At the r²SCAN+rVV10 level, Pd5Cl14 in C2, No. 5 shows a net moment of 0.0 μB per atom. According to r²SCAN, KFeF4 (potassium tetrafluoroferrate(III)) in Cmcm, No. 63 has a net moment of 0.0 μB per atom. At the GGA-PBE level, USbS in I4/mmm, No. 139 shows a net moment of 0.0 μB per atom. At the r²SCAN level, LaYCoN3 in Imm2, No. 44 shows a net moment of 0.3 μB per atom. At the r²SCAN level, Pt2ZrIn in P63/mmc shows a net moment of 0.0 μB per atom. According to r²SCAN+rVV10, BaBr2 (barium bromide) in Pbca, No. 61 has a net moment of 0.0 μB per atom. At the r²SCAN level, LaAcO2Te in I4mm shows a net moment of 0.0 μB per atom. According to r²SCAN, NaScSnS4 in Pmma, No. 51 has a net moment of 0.0 μB per atom. At the r²SCAN+U level, Cs2Mo2O7 (caesium dimolybdate) in C2/c, No. 15 shows a net moment of 0.0 μB per atom. According to r²SCAN+U, beta-MnO2 in P42/mnm has a net moment of 0.0 μB per atom. At the r²SCAN+U level, Sr9FeO10 in R-3m, No. 166 (remark: the magnetic order is undecided) shows a net moment of 0.2 μB per atom. According to r²SCAN, Hf2Nb4Pt in I4/mmm, No. 139 has a net moment of 0.0 μB per atom. At the r²SCAN level, stillwellite-type strontium borophosphate shows a net moment of 0.0 μB per atom. According to r²SCAN+rVV10, La2GeI2 in R-3m has a net moment of 0.0 μB per atom. At the r²SCAN level, La2MoO6 in I-42m, No. 121 shows a net moment of 0.0 μB per atom. At the r²SCAN+U level, GaF3 (gallium trifluoride) in I4/mcm, No. 140 shows a net moment of 0.0 μB per atom. According to r²SCAN+U+rVV10, NiCoO2(OH)2 in P1, No. 1 has a net moment of 0.1 μB per atom. According to GGA-PBE, CsAu2Ge2 in I4/mmm, No. 139 has a net moment of 0.0 μB per atom. At the r²SCAN+rVV10 level, Ca3LuSb3 in R3c, No. 161 shows a net moment of 0.0 μB per atom. According to GGA-PBE, RuIrBe2 in Fm-3m has a net moment of 0.0 μB per atom. According to GGA-PBE, C15 LuFe2 in Fd-3m, No. 227 has a net moment of 1.0 μB per atom. In experiments on it, the saturation moment per atom is 0.967 μB. According to r²SCAN+rVV10, PbSnBr2 in R-3m, No. 166 has a net moment of 0.0 μB per atom. At the r²SCAN level, LiSrSnSi in Cmcm, No. 63 shows a net moment of 0.0 μB per atom. At the r²SCAN level, AuI (gold monoiodide) in Cmme, No. 67 shows a net moment of 0.0 μB per atom. At the r²SCAN+rVV10 level, SnNb2CCl2 in P-3m1, No. 164 shows a net moment of 0.0 μB per atom. According to r²SCAN+rVV10, SrEu(CO3)2 in R-3, No. 148 (remark: the magnetic order is undecided) has a net moment of 0.7 μB per atom. At the r²SCAN level, ZrW2O8 in P-3m1 shows a net moment of 0.0 μB per atom. At the GGA-PBE level, NaCrV2O6 in C2/c shows a net moment of 0.1 μB per atom. At the r²SCAN+U level, AgMn3O6 in C2/m (remark: the magnetic order is undecided) shows a net moment of 1.0 μB per atom. According to r²SCAN, Ca12Al14O33 (C12A7) in P1, No. 1 has a net moment of 0.0 μB per atom. At the r²SCAN+rVV10 level, LiGeSbTe3 in R3m, No. 160 shows a net moment of 0.0 μB per atom. At the r²SCAN+rVV10 level, LiRaI3 in Cmcm, No. 63 shows a net moment of 0.0 μB per atom.